With r²SCAN+rVV10, we obtain for HgSc2S4 (space group Fd-3m) a formation energy of -1.66 eV atom⁻¹. With DFT (r2SCAN), we obtain for Au2Cd3 (space group R-3m) a formation energy of -0.08 eV atom⁻¹.